DFT results

With r²SCAN, we obtain for ordered In$_{0.5}$Al$_{0.5}$P$_{0.5}$Sb$_{0.5}$ [P2$_{1}$/m] a volume of the conventional unit cell of 184.2 Å³ and a number of atoms in the cell of 8.